When ZnGePAs (space group I212121) is calculated with DFT (LDA), the cell volume (Z = 4) is 333.1 Å³.
We ran DFT-PBEsol on Mn3NNi (space group Pm-3m) and found that its cell volume (Z = 1) is 51.97 Å³ and its volume per atom is 10.39 Å³.
We ran SevenNet-0 (machine-learned potential) on zinc-blende InSb (space group F-43m) and found that its cell volume (Z = 4) is 292.1 Å³.
When BC3N (space group R3m) is calculated with DFT-r2SCAN, the cell volume (hexagonal axes, 30 atoms) is 173.1 Å³ and the volume per atom is 5.770 Å³.
When AlMn2Ni (space group F-43m) is calculated with DFT-r2SCAN, the cell volume (Z = 4) is 205.8 Å³.
We ran DFT-r2SCAN on SiTiV (space group P4/nmm) and found that its cell volume is 85.53 Å³ and its number of formula units Z is 2.
When MgO6Zn5 (space group C222) is calculated with DFT-PBEsol, the cell volume (Z = 2) is 284.2 Å³.
We ran DFT-r2SCAN on Mg2O4Zr (space group C2/m) and found that its cell volume is 180.0 Å³ and its number of formula units Z is 2.
When GeSi7 (space group R3) is calculated with DFT-r2SCAN, the cell volume (hexagonal axes) is 446.8 Å³ and the number of formula units Z is 3.
When MnAu2Al (space group Fm-3m) is calculated with DFT-PBE, the cell volume is 260.5 Å³, the number of formula units Z is 4 and the volume per atom is 16.28 Å³.
We ran HSE06+D3 on Al2Ca2S5 (space group P-3m1) and found that its cell volume is 202.4 Å³ and its number of formula units Z is 1.
We ran DFT-r2SCAN on AgBiO3 (space group Im-3) and found that its cell volume (Z = 8) is 564.8 Å³ and its volume per atom is 14.12 Å³.
When HfNiPtZn (space group F-43m) is calculated with DFT-PBEsol, the cell volume is 237.5 Å³, the number of atoms in the cell is 16 and the volume per atom is 14.84 Å³.
When F3Mn (space group P3121) is calculated with r²SCAN+U, the cell volume is 171.8 Å³ and the number of formula units Z is 3.
We ran DFT-r2SCAN on BeCd7S7Se (space group R3m) and found that its cell volume (hexagonal axes) is 1173 Å³ and its number of formula units Z is 3.
We ran optB88-vdW on MoRu3Si2 (space group P4/mmm) and found that its cell volume (6 atoms) is 81.17 Å³.
We ran DFT-r2SCAN on wurtzite SZn (space group P63mc) and found that its cell volume (Z = 2) is 77.71 Å³ and its volume per atom is 19.43 Å³.
When Ge6Ni2Ru (space group P-3m1) is calculated with PET-OMat-S (machine-learned potential), the cell volume is 146.1 Å³ and the number of atoms in the cell is 9.
We ran PW91 on Be2CLi2Te (space group P4mm) and found that its cell volume is 79.48 Å³, its number of atoms in the cell is 6 and its volume per atom is 13.25 Å³.
We ran r²SCAN+rVV10 on Ge2IrRhSr2 (space group Ibam) and found that its cell volume (24 atoms) is 586.1 Å³.
When Nb5Ni2Si6Ti (space group Imm2) is calculated with DFT-r2SCAN, the cell volume is 416.6 Å³, the number of formula units Z is 2 and the volume per atom is 14.88 Å³.
When HgSe3Zn2 (space group I212121) is calculated with OFR2, the cell volume is 526.5 Å³, the number of formula units Z is 4 and the volume per atom is 21.94 Å³.
When BeMgO2 (space group Pca21) is calculated with DFT-r2SCAN, the cell volume (Z = 8) is 268.8 Å³.
We ran DFT-HSE06 on BiNaO2 (space group C2/c) and found that its cell volume is 253.8 Å³ and its number of atoms in the cell is 16.